DFT results

Crystal & Space group & Functional & Result \\
\hline
AgBF$_5$ & P4/n & DFT-PBE & unit cell volume (Z = 2) 193.6 Å³ \\
ZrIrSb & F-43m & DFT-PBEsol & unit-cell volume (Z = 4) 249.1 Å³ \\
BiSbTe$_3$ & P2/m & r2SCAN+rVV10 & unit cell volume (10 atoms) 340.0 Å³ \\
Sn$_2$TeS$_6$ & P-31m & PBEsol+D3(BJ) & volume of the conventional unit cell (9 atoms) 195.4 Å³; volume per atom 21.71 Å³ \\